Calculated properties

Calculations on interstitial F in orthorhombic BaF2 [Pnma] with r²SCAN with HSE06 band edges yield a unpaired electrons (charge +1) of 0.00, a unpaired electrons (charge 0) of 1 and a unpaired electrons (charge -1) of 0.00. Calculations on O_i in trigonal Sr2CaO3 [P-3m1] with r²SCAN with HSE06 band edges yield a unpaired electrons (charge +1) of 1, a unpaired electrons (charge 0) of 0.00 and a unpaired electrons (charge -2) of 0.00.